Calculated properties

Within r²SCAN, ZrHf$_{2}$Ru (P4mm) (fixed ZrTa$_{2}$Ru cell) is found to have a resistivity from phonons at 300 K (in the basal plane) of 27.10 μΩ cm, a resistivity from phonons at 300 K (along c) of 44.27 μΩ cm, an electron-phonon coupling constant λ of 0.794 and an electrons' mean free path at 300 K of 3.059 nm.
SrCuIrGe$_{2}$ (I$\bar{4}$m2) was studied in r²SCAN, where its resistivity from phonons at 300 K (in the basal plane) equals 24.83 μΩ cm, its resistivity from phonons at 300 K (along c) equals 28.71 μΩ cm, its electron-phonon coupling constant λ equals 0.513 and its electrons' mean free path at 300 K equals 5.544 nm.
Within r²SCAN, Ti$_{2}$GaN (R3m) (fixed Ti$_{2}$AlN cell) is found to have a resistivity from phonons at 300 K (in the basal plane) of 19.97 μΩ cm, a resistivity from phonons at 300 K (along c) of 43.95 μΩ cm, an electron-phonon coupling constant λ of 0.291 and an electrons' mean free path at 300 K of 6.557 nm.